PET-OMat-S (machine-learned potential) run on LaZr2Ga2 [I4/mmm, No. 139] finished: volume of the conventional unit cell (Z = 2) = 238.3 Å³, volume per atom = 23.83 Å³
DFT (PBEsol) run on AgCuAu2Sn2 [Cmme, No. 67] finished: volume of the conventional unit cell = 451.1 Å³, number of atoms in the cell = 24
DFT (PBE) run on Zr9Co7In14 [Fm-3m] finished: volume of the conventional unit cell (Z = 4) = 2387 Å³
MACE-MPA-0 (machine-learned potential) run on InNbO4 (indium orthoniobate) [F-43m, No. 216] finished: volume of the conventional unit cell (24 atoms) = 733.9 Å³, volume per atom = 30.58 Å³
PET-OMAD-S (machine-learned potential) run on Ba4Zn [I4/m] finished: volume of the conventional unit cell (Z = 2) = 468.6 Å³, volume per atom = 46.86 Å³
DFT (PBEsol) run on Sc3SiSe2 [Immm] finished: volume of the conventional unit cell = 236.7 Å³, number of atoms in the cell = 12
r2SCAN meta-GGA run on YRhGe2 [Immm, No. 71] finished: volume of the conventional unit cell (Z = 8) = 601.9 Å³
r2SCAN+D4 run on Ag2HgGeTe4 [I-42m, No. 121] finished: volume of the conventional unit cell (16 atoms) = 509.3 Å³